Simulation summary

Compound; Symmetry; Method; Result
W2FeB2; P4/mbm; DFT (r2SCAN); sizes of spin moments (with spin-orbit coupling, Fe) 2.38 μB
IrRuCoW; No. 47; DFT (r2SCAN); sizes of spin moments (with spin-orbit coupling, Co) 1.04 μB